DFT results

compound; symmetry; expt.; functional; result
MnRh3H4; Pm-3m; -; DFT (r2SCAN); "energy above the ground-state hull 0.0 meV/atom; atomization energy per atom 3.75 eV/atom; DOS at the Fermi level 0.24 per eV per atom; band-structure Sommerfeld coefficient γ_band 4.48 mJ/(mol K²); density ρ 9.45 g/cc"
CaPt2InGe; P4/nmm; -; DFT (r2SCAN); "energy above the ground-state hull 0.0 meV/atom; atomization energy per atom 4.79 eV/atom; DOS at the Fermi level 0.49 per eV per atom; band-structure Sommerfeld coefficient γ_band 5.75 mJ/(mol K²); density ρ 10.17 g/cc; SOC-corrected formation energy -0.822 eV/atom"
hcp Au; P6₃/mmc; "Au (Fm-3m): cohesive energy = 3.82 eV per atom (heat of atomization), Sommerfeld coefficient = 0.753 mJ/(mol K²); Au (fcc, Fm-3m): density = 19.32 g/cm³ (273 K)"; DFT (r2SCAN); "energy above the ground-state hull 4 meV/atom; atomization energy per atom 3.42 eV/atom; DOS at the Fermi level 0.28 per eV per atom; band-structure Sommerfeld coefficient γ_band 0.66 mJ/(mol K²); density ρ 18.62 g/cc; SOC-corrected formation energy 0.005 eV/atom"
GaY₄Se₃; Pm3̄m; -; DFT (r2SCAN); "energy above the ground-state hull 4 meV/atom; atomization energy per atom 5.12 eV/atom; DOS at the Fermi level 0.27 per eV per atom; band-structure Sommerfeld coefficient γ_band 5.12 mJ/(mol K²); density ρ 5.64 g/cc"